ZrCo2Si2 (space group I4/mmm) | r²SCAN | perceptual lightness L* 73 | a* (CIELAB colour) 1 | yellowness (b*) 3 | CIELAB chroma C* 4
LaYRuCu (space group F-43m) | r²SCAN | perceptual lightness L* 78 | a* (CIELAB colour) 0.00 | yellowness (b*) 6 | CIELAB chroma C* 6